Calculated properties

ensemble Monte Carlo (on r²SCAN's valleys corrected by HSE06, with an input set by hand) run on ordered In0.5Ga0.5P (space group No. 156), bands: hse06, direction: fastest, kelvin: 300, field: 20, length: 50, height: 0.5 (remark: with an input chosen by hand) finished: electron v_d,max = 2.12 10⁷ cm/s, E-field to attain 90% of max. electron velocity = 11 kV/cm, electric field at peak electron drift velocity = 16 kV/cm, percentage fall in electron velocity from its maximum on doubling the field = 29 %, electron drift velocity v_d at E = 20 kV/cm = 2.03 10⁷ cm/s, ensemble-averaged electron energy at a field strength of 20 kV/cm = 0.244 eV